Calculated properties

r²SCAN+rVV10 run on AuAsSe in Pca21, orthorhombic, at 300 K finished: κ_ph ∥ a = 1.4 W m-1 K-1, lattice thermal conductivity along [010] = 12 W m-1 K-1, c-axis phonon thermal conductivity k_ph = 10 W m-1 K-1
DFT (r2SCAN) run on KHSeO3 in P-1, triclinic, at 300 K finished: κ_ph ∥ a = 1.0 W m-1 K-1, lattice thermal conductivity along [010] = 1.1 W m-1 K-1, c-axis phonon thermal conductivity k_ph = 1.2 W m-1 K-1
r²SCAN+rVV10 run on cesium lanthanum sulfide CsLaS2 in R-3m, rhombohedral, at 300 K finished: phonon thermal conductivity (κ_ph) = 3.2 W m-1 K-1, isotope-pure lattice thermal conductivity (LTC) = 3.2 W m-1 K-1, lattice thermal conductivity at a grain size of 100 nm = 2.3 W m-1 K-1, thermal diffusivity α (lattice only) = 2.6 mm²/s, heat capacity at constant volume (C_v) = 1.23 MJ/(m³ K), heat-capacity-weighted anharmonic phonon linewidth as a percentage of frequency = 1.7
r²SCAN+rVV10 run on Ba6Te2Se3S in C2/m, monoclinic, at 300 K finished: κ_ph ∥ a = 2.8 W m-1 K-1, lattice thermal conductivity along [010] = 3.1 W m-1 K-1, c-axis phonon thermal conductivity k_ph = 2.9 W m-1 K-1
DFT (r2SCAN) run on titanium silicide Ti3Si in P42/n, tetragonal, at 600 K (remark: metallic, and in good metals electrons carry most of the heat; the lattice part leaves out scattering by electrons, so may be too high) finished: phonon thermal conductivity (κ_ph) = 4.3 W m-1 K-1, isotope-pure lattice thermal conductivity (LTC) = 4.3 W m-1 K-1, lattice thermal conductivity at a grain size of 100 nm = 3.1 W m-1 K-1, thermal diffusivity α (lattice only) = 1.7 mm²/s, heat capacity at constant volume (C_v) = 2.46 MJ/(m³ K), heat-capacity-weighted anharmonic phonon linewidth as a percentage of frequency = 1.4
DFT (r2SCAN) run on half-Heusler LiZnAs in F-43m, cubic, at 300 K finished: phonon thermal conductivity (κ_ph) = 6.7 W m-1 K-1, isotope-pure lattice thermal conductivity (LTC) = 6.9 W m-1 K-1, lattice thermal conductivity at a grain size of 100 nm = 4.5 W m-1 K-1, thermal diffusivity α (lattice only) = 3.0 mm²/s, heat capacity at constant volume (C_v) = 2.19 MJ/(m³ K), heat-capacity-weighted anharmonic phonon linewidth as a percentage of frequency = 1.5
r²SCAN+U run on vanadium fluoride VF2 in P42/mnm, tetragonal, at 300 K finished: κ_ph ∥ a = 11 W m-1 K-1, lattice thermal conductivity along [010] = 11 W m-1 K-1, c-axis phonon thermal conductivity k_ph = 19 W m-1 K-1
r²SCAN+U run on Tb2NiMnO6 in P21/c, at 300 K finished: κ_ph ∥ a = 7.1 W m-1 K-1, lattice thermal conductivity along [010] = 6.9 W m-1 K-1, c-axis phonon thermal conductivity k_ph = 7.5 W m-1 K-1
r²SCAN+rVV10 run on cesium lithium thorium telluride Cs2Li2ThTe4 in C2/m, monoclinic, at 300 K finished: phonon thermal conductivity (κ_ph) = 1.2 W m-1 K-1, isotope-pure lattice thermal conductivity (LTC) = 1.2 W m-1 K-1, lattice thermal conductivity at a grain size of 100 nm = 0.92 W m-1 K-1, thermal diffusivity α (lattice only) = 1.1 mm²/s, heat capacity at constant volume (C_v) = 1.09 MJ/(m³ K), heat-capacity-weighted anharmonic phonon linewidth as a percentage of frequency = 1.9
r²SCAN+U run on NiGa(BO3)2 in P-1, triclinic, at 600 K finished: phonon thermal conductivity (κ_ph) = 6.5 W m-1 K-1, isotope-pure lattice thermal conductivity (LTC) = 6.5 W m-1 K-1, lattice thermal conductivity at a grain size of 100 nm = 5.3 W m-1 K-1, thermal diffusivity α (lattice only) = 1.6 mm²/s, heat capacity at constant volume (C_v) = 4.11 MJ/(m³ K), heat-capacity-weighted anharmonic phonon linewidth as a percentage of frequency = 2.6
r²SCAN+U run on CaCrTi(PO4)3 in R3c, at 300 K finished: phonon thermal conductivity (κ_ph) = 1.9 W m-1 K-1, isotope-pure lattice thermal conductivity (LTC) = 1.9 W m-1 K-1, lattice thermal conductivity at a grain size of 100 nm = 1.8 W m-1 K-1, thermal diffusivity α (lattice only) = 0.90 mm²/s, heat capacity at constant volume (C_v) = 2.13 MJ/(m³ K), heat-capacity-weighted anharmonic phonon linewidth as a percentage of frequency = 3.8
DFT (r2SCAN) run on Ca4Al2Si2O11 in C2, at 300 K finished: phonon thermal conductivity (κ_ph) = 3.5 W m-1 K-1, isotope-pure lattice thermal conductivity (LTC) = 3.5 W m-1 K-1, lattice thermal conductivity at a grain size of 100 nm = 3.0 W m-1 K-1, thermal diffusivity α (lattice only) = 1.3 mm²/s, heat capacity at constant volume (C_v) = 2.73 MJ/(m³ K), heat-capacity-weighted anharmonic phonon linewidth as a percentage of frequency = 2.9